Task: estimate the DFT (r2SCAN) result for monoclinic Rh₅B₂ (C2/c, No. 15).
Answer: unit cell volume (Z = 4) 326.5 Å³ and volume per atom 11.66 Å³

Q: What does r²SCAN+rVV10 give for monoclinic CdAg₂Cl₆ (P2₁/c, No. 14)?
A: The unit cell volume is 430.2 Å³ and the number of formula units Z is 2.

Q: What does vdW-DF2 give for cubic Ga₂CuPd (Fm3̄m, No. 225)?
A: The unit cell volume (16 atoms) is 266.6 Å³ and the volume per atom is 16.66 Å³.

Task: estimate the SevenNet-l3i5 (machine-learned potential) result for orthorhombic In₂Ga₂Sr (Imm2, No. 44).
Answer: unit cell volume 258.8 Å³ and number of formula units Z 2

Task: estimate the DFT (r2SCAN) result for tetragonal CuMgBa (P4/nmm, No. 129).
Answer: unit cell volume 182.2 Å³ and number of atoms in the cell 6

Q: What does DFT-PBEsol give for monoclinic ordered MgS₀.₅Te₀.₂₅Se₀.₂₅ (Pm, No. 6)?
A: The unit cell volume is 412.9 Å³ and the number of atoms in the cell is 16.

Q: What does DFT-PBE give for corundum-type V₂O₃?
A: The unit cell volume (hexagonal axes) is 293.1 Å³ and the number of formula units Z is 6.

Task: estimate the r²SCAN+rVV10 result for monoclinic MoWNbS₆ (Cm, No. 8).
Answer: unit cell volume (18 atoms) 331.6 Å³ and volume per atom 18.42 Å³

Task: estimate the DFT (r2SCAN) result for rhombohedral Ca₂AsI (R3̄m, No. 166).
Answer: unit cell volume (hexagonal axes) 372.4 Å³ and number of formula units Z 3

Q: What does DFT (r2SCAN) give for hexagonal Sn₂V (P6₂22, No. 180)?
A: The unit cell volume is 177.3 Å³ and the number of formula units Z is 3.

Task: estimate the r²SCANh result for CaSnSiO5 (C2/c).
Answer: unit cell volume 389.4 Å³, number of atoms in the cell 32 and volume per atom 12.17 Å³

Task: estimate the PET-MAD-S 1.6 (machine-learned potential) result for tetragonal ordered GaSb₀.₅P₀.₅ (P4̄m2, No. 115).
Answer: unit cell volume 97.30 Å³, number of atoms in the cell 4 and volume per atom 24.33 Å³

Task: estimate the MACE-MPA-0 (machine-learned potential) result for tetragonal K₂Na₂HCl₃ (I4/mmm, No. 139).
Answer: unit cell volume 420.7 Å³, number of formula units Z 2 and volume per atom 26.29 Å³

Task: estimate the BEEF-vdW result for orthorhombic Ni₂Cu₃CoMn₂ (Fmmm, No. 69).
Answer: unit cell volume (32 atoms) 388.1 Å³

Q: What does DFT (r2SCAN) give for orthorhombic LaSbS₃ (Pna2₁, No. 33)?
A: The unit cell volume is 513.6 Å³ and the number of atoms in the cell is 20.

Q: What does optB88-vdW give for CaTa4O11 (P6322)?
A: The unit cell volume is 418.2 Å³ and the number of atoms in the cell is 32.

Q: What does DFT (r2SCAN) give for orthorhombic WTe₂ (Pnma, No. 62)?
A: The unit cell volume (Z = 4) is 334.3 Å³.

Task: estimate the DFT (r2SCAN) result for orthorhombic Zn₉Pt₂Ba₃ (Immm, No. 71).
Answer: unit cell volume (Z = 2) 627.8 Å³

Task: estimate the MACE-MPA-0+D3(BJ) (machine-learned potential) result for Ag2HgSnS2Se2 (Fmm2).
Answer: unit cell volume 835.8 Å³, number of atoms in the cell 32 and volume per atom 26.12 Å³

Q: What does DFT (r2SCAN) give for orthorhombic Al₅Pd₂Ba (Immm, No. 71)?
A: The unit cell volume is 317.5 Å³ and the number of formula units Z is 2.

Task: estimate the DFT (LDA) result for orthorhombic WYO₄ (Cmmm, No. 65).
Answer: unit cell volume 151.1 Å³ and number of formula units Z 2

Q: What does r²SCAN+U+rVV10 give for VO (R3m)?
A: The unit cell volume (hexagonal axes) is 420.4 Å³ and the number of atoms in the cell is 42.

Task: estimate the hybrid DFT (HSE06) result for tetragonal TiAgCuMgS₄ (I4̄, No. 82).
Answer: unit cell volume 339.3 Å³ and number of atoms in the cell 16

Q: What does OFR2 give for cubic Li₃OI (Pm3̄m, No. 221)?
A: The unit cell volume is 68.10 Å³, the number of formula units Z is 1 and the volume per atom is 13.62 Å³.